{"formula": "Au3CuSn4", "sg": "C2/m", "xc": "PBEsol", "unit cell volume [Å³]": 342.2, "number of formula units Z": 2}
{"formula": "B1 hafnium carbide", "xc": "PBE", "unit cell volume (Z = 4) [Å³]": 101.1, "volume per atom [Å³]": 12.64}
{"formula": "RbRuF6", "sg": "R-3m", "xc": "SevenNet-0 (machine-learned potential)", "unit cell volume (hexagonal axes) [Å³]": 421.2, "number of atoms in the cell": 24}
{"formula": "Zr4In2AlGa", "sg": "Cmmm", "xc": "PET-OMat-S (machine-learned potential)", "unit cell volume (32 atoms) [Å³]": 662.6}
{"formula": "LiSi2BN4", "sg": "Pmc21", "xc": "r²SCAN", "unit cell volume [Å³]": 133.4, "number of formula units Z": 2, "volume per atom [Å³]": 8.340}
{"formula": "Zn4CuNiSe8", "sg": "F-43m", "xc": "PET-OMat-S (machine-learned potential)", "unit cell volume [Å³]": 1164, "number of atoms in the cell": 56, "volume per atom [Å³]": 20.79}
{"formula": "MgO", "sg": "Fm-3m", "xc": "PBEsol+D3(BJ)", "unit cell volume (Z = 4) [Å³]": 72.58, "volume per atom [Å³]": 9.072}
{"formula": "CrNb2S4", "sg": "Cc", "xc": "r2SCAN+rVV10", "unit cell volume [Å³]": 483.6, "number of formula units Z": 4}
{"formula": "Y5Ge3", "sg": "P63/mcm", "xc": "r²SCAN", "unit cell volume (Z = 2) [Å³]": 402.9, "volume per atom [Å³]": 25.18}
{"formula": "iron(II) sulfide", "sg": "Cmc21", "xc": "r2SCAN+rVV10", "unit cell volume [Å³]": 355.2, "number of formula units Z": 12, "volume per atom [Å³]": 14.80}
{"formula": "NaBaCaNbO5", "sg": "P4/nmm", "xc": "r²SCAN", "unit cell volume [Å³]": 259.7, "number of atoms in the cell": 18, "volume per atom [Å³]": 14.43}
{"formula": "Pd2PtC2", "sg": "C2", "xc": "PBEsol", "unit cell volume [Å³]": 244.1, "number of atoms in the cell": 20}